Simulation summary

- barium selenide Ba2Se3 (Cmc21): r2SCAN+rVV10 square root of the per-axis mean-square displacement (MSD) of Ba at 298 K 0.137 Å, square root of the per-axis mean-square displacement (MSD) of Se at 298 K 0.145 Å
- Tl2Sc2TeS6 (C2/m): r2SCAN+rVV10 square root of the per-axis mean-square displacement (MSD) of Tl at 298 K 0.167 Å, square root of the per-axis mean-square displacement (MSD) of Sc at 298 K 0.108 Å, square root of the per-axis mean-square displacement (MSD) of Te at 298 K 0.106 Å, square root of the per-axis mean-square displacement (MSD) of S at 298 K 0.110 Å
- BaGa2O3S (Imm2): DFT-r2SCAN square root of the per-axis mean-square displacement (MSD) of Ba at 298 K 0.100 Å, square root of the per-axis mean-square displacement (MSD) of Ga at 298 K 0.084 Å, square root of the per-axis mean-square displacement (MSD) of O at 298 K 0.113 Å, square root of the per-axis mean-square displacement (MSD) of S at 298 K 0.096 Å
- barium tin sulfide Ba3Sn2S7 (P21/c): r2SCAN+rVV10 square root of the per-axis mean-square displacement (MSD) of Ba at 298 K 0.123 Å, square root of the per-axis mean-square displacement (MSD) of Sn at 298 K 0.110 Å, square root of the per-axis mean-square displacement (MSD) of S at 298 K 0.133 Å
- calcium ruthenium hydride Ca2RuH6 (Fm-3m): DFT-r2SCAN square root of the per-axis mean-square displacement (MSD) of Ca at 298 K 0.088 Å, square root of the per-axis mean-square displacement (MSD) of Ru at 298 K 0.069 Å, square root of the per-axis mean-square displacement (MSD) of H at 298 K 0.155 Å
- Ba2CoB6O12 (R-3): r2SCAN+U square root of the per-axis mean-square displacement (MSD) of Ba at 298 K 0.092 Å, square root of the per-axis mean-square displacement (MSD) of Co at 298 K 0.084 Å, square root of the per-axis mean-square displacement (MSD) of B at 298 K 0.090 Å, square root of the per-axis mean-square displacement (MSD) of O at 298 K 0.105 Å
- BiNiSbO6 (P42nm): r2SCAN+U square root of the per-axis mean-square displacement (MSD) of Bi at 298 K 0.057 Å, square root of the per-axis mean-square displacement (MSD) of Ni at 298 K 0.065 Å, square root of the per-axis mean-square displacement (MSD) of Sb at 298 K 0.055 Å, square root of the per-axis mean-square displacement (MSD) of O at 298 K 0.081 Å
- bismuth magnesium cobalt oxide BiMgCo3O8 (R-3m): r2SCAN+U square root of the per-axis mean-square displacement (MSD) of Bi at 298 K 0.061 Å, square root of the per-axis mean-square displacement (MSD) of Mg at 298 K 0.075 Å, square root of the per-axis mean-square displacement (MSD) of Co at 298 K 0.053 Å, square root of the per-axis mean-square displacement (MSD) of O at 298 K 0.067 Å